DFT results

With r²SCAN, we obtain for YPtIn (10-10) (space group P-62m, hexagonal) (Y termination above Pt) a tensile surface stress τ averaged over in-plane directions of 1.0 N/m. With r²SCAN, we obtain for hexagonal Mn5Si3 (10-11) (space group P63/mcm, hexagonal) (a half-occupied layer of Mn termination above MnSi, MnSi, MnSi, 2 Mn and MnSi) a tensile surface stress τ averaged over in-plane directions of 1.1 N/m. With r2SCAN+rVV10, we obtain for the (10-11) surface of KCd4As3 (space group R-3m) (ending in half a plane of K over Cd) a tensile surface stress τ averaged over in-plane directions of 0.0 N/m. Calculations on the (111) surface of Nb2Co21B6 (space group Fm-3m) (ending in 3 Co over 3 Co and 3 B) with r²SCAN yield a tensile surface stress τ averaged over in-plane directions of 2.3 N/m. With r²SCAN, we obtain for the (10-11) surface of MgRhF6 (space group R-3) (ending in half a plane of Mg over F) a tensile surface stress τ averaged over in-plane directions of -1.0 N/m. With r²SCAN, we obtain for the (101) surface of CaPdIn (space group Pnma) (ending in CaPd over Ca) a tensile surface stress τ averaged over in-plane directions of 1.0 N/m. With r²SCAN, we obtain for Ti4VRh3 (101) (space group I4/mmm, tetragonal) (a half-occupied layer of V termination above Ti) a tensile surface stress τ averaged over in-plane directions of 1.6 N/m. With r2SCAN+rVV10, we obtain for the (105) surface of SrSn4Te5 (space group Immm) (ending in SrSn4Te5 over SrSn4Te5) a tensile surface stress τ averaged over in-plane directions of -0.2 N/m. With r²SCAN, we obtain for SrHfPt (103) (space group P4/nmm, tetragonal) (Sr termination above Pt (out of HfPt), Hf (out of HfPt) and Sr) a tensile surface stress τ averaged over in-plane directions of 0.6 N/m. Calculations on pyrite-type zinc diselenide (100) (space group Pa-3, cubic) (Se termination above Zn) with r²SCAN yield a tensile surface stress τ averaged over in-plane directions of 1.4 N/m. With r²SCAN, we obtain for CaRh2P2 (101) (space group I4/mmm, tetragonal) (P termination above Rh) a tensile surface stress τ averaged over in-plane directions of -0.3 N/m. Calculations on lead sulphide (011) (space group Pnma, orthorhombic) (Pb termination above S) with r2SCAN+rVV10 yield a tensile surface stress τ averaged over in-plane directions of 0.3 N/m. With r²SCAN, we obtain for the (001) surface of Fe2Rh4ZnGa (space group P4/mmm) (ending in half a plane of FeZn over 2 Rh) a tensile surface stress τ averaged over in-plane directions of 2.3 N/m. With r²SCAN, we obtain for Sc3Ir4Zn (110) (space group P4/mmm, tetragonal) (Sc3Ir4Zn termination above Sc3Ir4Zn) a tensile surface stress τ averaged over in-plane directions of 3.0 N/m. Calculations on Gd2BiO2 (101) (space group I4/mmm, tetragonal) (Gd termination above O) with r²SCAN yield a tensile surface stress τ averaged over in-plane directions of -0.3 N/m. Calculations on bismuth disulfide (100) (space group P21, monoclinic) (Bi termination above S) with r2SCAN+rVV10 yield a tensile surface stress τ averaged over in-plane directions of 0.3 N/m.